crystal & space group & method & correction by diffusion Monte Carlo to the cohesive energy [eV per atom] \\
\hline
Ca2(BO3)F & Pnma & diffusion Monte Carlo on cohesion (with LDA's fixed nodes, against r²SCAN) & -0.10 \\